Cs₂K₃AuO₂Te (P4̄m2)
functional: HSE06
remark: doubtful
directionally averaged hole effective mass (harmonic mean): 1.789 m_e

Mg₅AgZn₄ (P4/mmm)
functional: r²SCAN
lightness (L*): 93
colour parameter a*: 5
CIELAB yellow-blue coordinate b*: 0.00
CIELAB chroma C*: 5

Ti₃NbIn₂ (P4/mmm)
functional: r²SCAN
calculated E_gap: 0.0 eV

RaSnS₃ (Pnma)
functional: r2SCAN+rVV10
energy above the convex hull: 5 meV/atom
atomisation energy per atom: 4.19 eV atom⁻¹
ρ_calc: 5.71 g/cc
formation energy with SOC: -1.310 eV atom⁻¹

Sc5Se4S (I4/m)
functional: PBEsol
modulus of rigidity (G): 46 GPa
Young's modulus: 118 GPa

Cu₃POSe₃ (Cm)
functional: r²SCAN
second-order elastic constant C44: 34.1 GPa
second-order elastic constant C55: 29.6 GPa
second-order elastic constant C66: 12.3 GPa
second-order elastic constant C15: -7.0 GPa
second-order elastic constant C25: -14.2 GPa
second-order elastic constant C35: -9.5 GPa

double perovskite Sr₂CaMoO₆, evaluated at temperature T = 300 K
functional: r²SCAN
third-order force as a percentage of the second-order force for classical thermal displacements: 16
four-phonon scattering as a percentage of all scattering of heat-carrying phonons: 11
percentage of κ_lat carried by phonon coherences: 19

Nb₂Mg₃O₈ (No. 64), magnesium-site samarium, 8e site (0.25, 0.13, 0.25)
functional: r2SCAN with HSE06 band edges
remark: further charges may be stable
zero-phonon line (ZPL) for hole capture at q = 0: 4.81 eV
lattice relaxation energy for hole capture by the 0 charge state: 1.14 eV
average phonon energy ⟨ħω⟩ for hole trapping at a defect of charge 0: 62 meV
lower limit of the Huang-Rhys parameter for hole capture at q = 0: 18.5
classical barrier height Eb for nonradiative h⁺ capture at q = 0: 2.97 eV
PL band maximum ħω_max for radiative capture of a VBM hole in charge state 0: 3.68 eV

La₂MnAu₃Ge₄ (P4̄m2), neutral Au antisite on the Ge site (Au_Ge) (site 2 of 3), 30-atom supercell, referenced to the pure elements
functional: r²SCAN
ΔEf: -0.1 eV

Ta₃W (Immm), dilute limit of Pb doping
functional: r²SCAN
dilute heat of solution of Pb: 1.25 eV
enthalpy of solution of Pb at saturation: 1.25 eV
misfit volume of Pb: 7.2 Å³

orthorhombic Cu₃Sn(100)/zinc-blende AlSb(110) interface
functional: r2SCAN+rVV10
d_min (film–substrate): 2.45 Å
interfacial dipole shift: 0.32 eV

SrRu2GeAs (I4mm)
functional: HSE06
density of states N(E) averaged over approximately EF ± 0.4 eV: 0.375 states/eV per atom

zinc-blende GaN, +3% strain along [111], no Poisson relaxation
functional: PET-OMat-S (machine-learned potential)
strain energy: 11.18 meV/atom
uniaxial stress (+ tensile, − compressive): 10.09 GPa

Ti2InB2 (Cmmm)
functional: r²SCAN
Fermi-level DOS projected onto Ti 3d orbitals (per eV per Ti atom): 0.78
Fermi-level DOS projected onto In 5s orbitals (per eV per In atom): 0.008
Fermi-level DOS projected onto In 5p orbitals (per eV per In atom): 0.16
Fermi-level DOS projected onto B 2p orbitals (per eV per B atom): 0.068

Rb₃Sr₂NpSe₆ (C2/m)
functional: r2SCAN+rVV10
energy above the convex hull: 25 meV/atom
atomisation energy per atom: 4.05 eV atom⁻¹
ρ_calc: 4.83 g/cc
formation energy with SOC: -1.762 eV atom⁻¹

Si20.4K12.2Na4.1P4.1O59.2 glass
functional: r²SCAN
remark: a learned potential made the glass
static dielectric constant: 6.28